DFT results

Task: estimate the r2SCAN+rVV10 result for amorphous Hf23.5Al17.7O29.4N29.4 (remark: a learned potential made the glass).
Answer: S_vib(300 K) 2.14 k_B per atom and zero-point energy (ZPE) 77.2 meV/atom

Task: estimate the r2SCAN result for Ca3Pd7Al2 (R-3m, no. 166).
Answer: energy above the convex hull 0.0 meV/atom, cohesive energy 4.32 eV atom⁻¹, density of states at the Fermi energy 0.35 per eV per atom, γ_band 9.8 mJ/(mol K²) and density 6.92 g/cm3

Task: estimate the r2SCAN result for FeRu3Al8 (Immm, no. 71).
Answer: isotropically averaged linear thermal expansion coefficient (TEC) at 300 K 7.848 ppm/K, Grüneisen constant γ at 300 K 1.600, Cp(300 K) 259.0 J/(mol K) and S at 298.15 K 253.1 J/(mol K)

Task: estimate the PET-OMAD-S (machine-learned potential) result for Ba2CaTe3 (P-3m1, no. 164).
Answer: lowest Γ-point phonon frequency excluding acoustic modes (imaginary reported as negative) 58.73 cm^-1, isotropically averaged linear thermal expansion coefficient (TEC) at 300 K 17.70 ppm/K, CTE perpendicular to c at 300 K 12.53 ppm/K, linear thermal expansion coefficient parallel to the c axis at 300 K 28.04 ppm/K, Grüneisen constant γ at 300 K 1.660 and Cp(300 K) 150.78 J/(mol K)

Q: What does r2SCAN give for Ca3Au7Si2 (P2/m, no. 10)?
A: The energy above the convex hull is 34 meV/atom, the cohesive energy is 3.90 eV atom⁻¹, the density of states at the Fermi energy is 0.32 per eV per atom, the γ_band is 8.9 mJ/(mol K²), the density is 10.17 g/cm3 and the ΔHf (incl. SOC) is -0.621 eV atom⁻¹.

Task: estimate the r2SCAN result for Y3Pt2AgIn3 (P-62m).
Answer: energy above the convex hull 0.0 meV/atom, cohesive energy 4.69 eV atom⁻¹, density of states at the Fermi energy 0.44 per eV per atom, γ_band 9.36 mJ/(mol K²), density 9.30 g/cm3 and ΔHf (incl. SOC) -0.931 eV atom⁻¹

Task: estimate the r2SCAN, harmonic result for Ga4TiO8 (C2/m, no. 12).
Answer: high-to-low edge ratio of the lowest-lying vibrational band gap at the r2SCAN level (1 if no gap opens) 1, zero-point energy (ZPE) calculated with r2SCAN 73.1 meV/atom and vibrational entropy S_vib at 298 K (r2SCAN) 221 J/(mol K)

Q: What does r2SCAN give for Ce2N2H (P-3m1, no. 164)?
A: The energy above the convex hull is 15 meV/atom, the cohesive energy is 5.36 eV atom⁻¹, the density of states at the Fermi energy is 1.08 per eV per atom, the γ_band is 12.80 mJ/(mol K²) and the density is 6.63 g/cm3.